First-principles data

formula & symmetry & theory & remark & energy of mixing from Nb3WO6 and Ta3WO6 in the R3 structure [meV/atom] \\
\hline
TaNb$_2$WO$_6$ & R3 & r2SCAN & doubtful: the cell and its end members may not have kept one structure & -2.153 \\